Computed values

Br1 Cs1 I1 (Cm, #8); r2SCAN meta-GGA; formation energy: -1.4 eV/atom
RbNaO (rubidium sodium oxide) (P4/nmm, #129); r2SCAN meta-GGA; formation energy: -1.2 eV/atom